Simulation summary

Pt₃Ru (Pm3̄m, cubic) by PBEsol -> unit cell volume 58.30 Å³, number of formula units Z 1